{"compound": "YRhPtSi2", "space_group": "I-4m2", "system": "neutral Si-on-Rh antisite, 25-atom cell", "method": "HSE12", "density of states within about 0.4 eV of the Fermi level [states/eV per atom]": 0.318}
{"compound": "intermetallic La3Sn4Bi", "space_group": "I4/mcm", "system": "neutral vacant lanthanum site (Va_La) (8-fold site), 32-atom supercell", "method": "HSE03", "density of states within about 0.4 eV of the Fermi level [states/eV per atom]": 0.448}
{"compound": "6H-FeBaO3", "system": "lanthanum substituting for barium (La_Ba) (site 2 of 2), 1 out of 6", "method": "MS-PBEl", "density of states within about 0.4 eV of the Fermi level [states/eV per atom]": 0.226, "spin polarisation near the Fermi level [%]": -97.93, "net spin moment of the cell [μB]": 19, "largest spin moment on one atom [μB]": 3.858}
{"compound": "HfTiPd2Ge4", "space_group": "P4mm", "method": "HSE", "density of states within about 0.4 eV of the Fermi level [states/eV per atom]": 0.437}
{"compound": "Ta2Au3", "space_group": "Fmmm", "method": "r²SCAN", "density of states within about 0.4 eV of the Fermi level [states/eV per atom]": 0.609, "highest zone-centre vibration of the computed cell [cm⁻¹]": 163.7}
{"compound": "intermetallic Sc4RuIr3", "space_group": "Im-3m", "method": "GGA-PBEsol", "density of states within about 0.4 eV of the Fermi level [states/eV per atom]": 0.308, "shear modulus (Hill average) [GPa]": 85.51, "Young's modulus (Hill average) [GPa]": 221.3, "highest zone-centre vibration of the computed cell [cm⁻¹]": 293.8, "energy of mixing from ScIr and ScRu in the Pm-3m structure [meV/atom]": -39.00, "Poisson's ratio (Hill average)": 0.294}
{"compound": "Ni2Zr2TiHfSi6", "space_group": "Cm", "method": "HSE", "density of states within about 0.4 eV of the Fermi level [states/eV per atom]": 0.411}
{"compound": "copper gallium telluride CuGaTe2", "space_group": "P3m1", "system": "iodine substituting for tellurium (I_Te) (next to 3 Cu and 1 Ga), 1 out of 18", "method": "SCAN+rVV10", "remark": "doubtful: the average over energy may be far from the value at the Fermi level itself, and can even change the other way", "density of states within about 0.4 eV of the Fermi level [states/eV per atom]": 0.237}
{"compound": "cubic perovskite NbBaO3", "system": "lanthanum substituting for niobium (La_Nb), 1 out of 7", "method": "r²SCAN", "density of states within about 0.4 eV of the Fermi level [states/eV per atom]": 0.230}
{"compound": "intermetallic Nb3Au2", "space_group": "I4/mmm", "system": "ruthenium substituting for gold (Ru_Au), 1 out of 10", "method": "rMS-RPBEl", "density of states within about 0.4 eV of the Fermi level [states/eV per atom]": 0.698}
{"compound": "aluminum hafnium zirconium carbide Al4HfZr2C6", "space_group": "R3m", "system": "neutral vacant carbon site (Va_C) (site 1 of 6), 52-atom supercell", "method": "r²SCAN", "density of states within about 0.4 eV of the Fermi level [states/eV per atom]": 0.080}
{"compound": "intermetallic Mg8Au3Sn2", "space_group": "Cmmm", "method": "r²SCAN", "density of states within about 0.4 eV of the Fermi level [states/eV per atom]": 0.285}
{"compound": "indium gold bismuth antimonide In2Au4BiSb", "space_group": "Amm2", "system": "uniaxial strain ∥ [010]: +1.6%, transverse dimensions constant", "method": "vdW-DF", "density of states within about 0.4 eV of the Fermi level [states/eV per atom]": 0.393}
{"compound": "Mo3NbSe4Te4", "space_group": "P3m1", "system": "chromium substituting for molybdenum (Cr_Mo) (next to 6 Se), 1 out of 9", "method": "HSE", "remark": "doubtful: the cells may be in different spin or electronic states, so their differences needn't come from the stated change", "density of states within about 0.4 eV of the Fermi level [states/eV per atom]": 0.165, "spin polarisation near the Fermi level [%]": -12.00, "net spin moment of the cell [μB]": 2.617}
{"compound": "Pt10Lu2AsP", "space_group": "I4/mmm", "method": "MVS", "density of states within about 0.4 eV of the Fermi level [states/eV per atom]": 0.218}
{"compound": "intermetallic HfSc3Zn2Al6", "space_group": "R3m", "method": "vdW-DF3-opt1", "density of states within about 0.4 eV of the Fermi level [states/eV per atom]": 0.641}
{"compound": "Ta2NbCN2", "space_group": "Cm", "method": "r²SCAN", "density of states within about 0.4 eV of the Fermi level [states/eV per atom]": 0.405, "highest zone-centre vibration of the computed cell [cm⁻¹]": 647.4, "energy of mixing from Ta2NbN3 and Ta2NbC3 in the Amm2 structure [meV/atom]": -22.69}
{"compound": "uranium rhenium boride UReB4", "space_group": "Cmmm", "system": "hafnium substituting for uranium (Hf_U), 1 out of 4", "method": "r²SCAN", "density of states within about 0.4 eV of the Fermi level [states/eV per atom]": 0.545}
{"compound": "intermetallic Ti4RuFe3", "space_group": "I4/mmm", "system": "(001) in-plane biaxial strain of -2.25%, no out-of-plane cell relaxation", "method": "GGA-PBEsol", "density of states within about 0.4 eV of the Fermi level [states/eV per atom]": 0.449, "energy relative to the unstrained cell [meV/atom]": 24.04, "mean in-plane stress, positive in tension [GPa]": -13.13}
{"compound": "copper phosphide Cu2P", "space_group": "Fm-3m", "method": "HSE", "density of states within about 0.4 eV of the Fermi level [states/eV per atom]": 0.331}
{"compound": "Ru3CoNi2Al6", "space_group": "Amm2", "method": "r²SCAN", "remark": "doubtful", "density of states within about 0.4 eV of the Fermi level [states/eV per atom]": 0.401}
{"compound": "Ni3C", "space_group": "R-3c", "method": "HSE", "density of states within about 0.4 eV of the Fermi level [states/eV per atom]": 0.365}
{"compound": "intermetallic NbW2Mo3Co7", "space_group": "R3m", "system": "neutral cobalt antisite on the niobium site (Co_Nb), 52-atom supercell", "method": "r²SCAN", "density of states within about 0.4 eV of the Fermi level [states/eV per atom]": 1.051, "spin polarisation near the Fermi level [%]": -23.61, "net spin moment of the cell [μB]": 45.89, "largest spin moment on one atom [μB]": 1.881}
{"compound": "gadolinium aluminum carbide GdAl3C3", "space_group": "P6_3/mmc", "system": "neutral carbon antisite on the aluminum site (C_Al) (3-fold site), 42-atom supercell", "method": "r²SCAN", "density of states within about 0.4 eV of the Fermi level [states/eV per atom]": 0.069, "spin polarisation near the Fermi level [%]": 34.50, "net spin moment of the cell [μB]": 42.83, "largest spin moment on one atom [μB]": 6.819}
{"compound": "Hf5S3Se5Te2", "space_group": "P3m1", "method": "r2SCAN+D3(BJ)", "density of states within about 0.4 eV of the Fermi level [states/eV per atom]": 0.191}
{"compound": "ruthenium silicide RuSi", "space_group": "R-3m", "method": "MS2", "density of states within about 0.4 eV of the Fermi level [states/eV per atom]": 0.136}
{"compound": "Zr6MnSn2", "space_group": "P-62m", "system": "neutral Zr vacancy (14-fold site), 27-atom cell", "method": "HISS", "density of states within about 0.4 eV of the Fermi level [states/eV per atom]": 0.633}
{"compound": "tantalum niobium tungsten carbide TaNbW2C3", "space_group": "R3m", "system": "nitrogen substituting for carbon (N_C) (site 3 of 3), 1 out of 12", "method": "HSE", "density of states within about 0.4 eV of the Fermi level [states/eV per atom]": 0.362}
{"compound": "L10 CuAu", "space_group": "P4/mmm", "system": "germanium substituting for gold (Ge_Au), 1 out of 16", "method": "LDA", "density of states within about 0.4 eV of the Fermi level [states/eV per atom]": 0.291}
{"compound": "LiMg3Ge8", "space_group": "R-3m", "method": "GGA-PBEsol", "density of states within about 0.4 eV of the Fermi level [states/eV per atom]": 0.191, "shear modulus (Hill average) [GPa]": 29.54, "Young's modulus (Hill average) [GPa]": 74.93, "elastic constant C11 [GPa]": 108.0, "elastic constant C12 [GPa]": 29.49, "elastic constant C13 [GPa]": 33.75}
{"compound": "intermetallic Fe6Co3PtNi2", "space_group": "P4/mmm", "method": "LDA", "density of states within about 0.4 eV of the Fermi level [states/eV per atom]": 1.186, "spin polarisation near the Fermi level [%]": -38.20, "largest spin moment on one atom [μB]": 2.571}
{"compound": "intermetallic Sc3Au2Al4", "space_group": "C2/m", "method": "GGA-PBEsol", "density of states within about 0.4 eV of the Fermi level [states/eV per atom]": 0.613}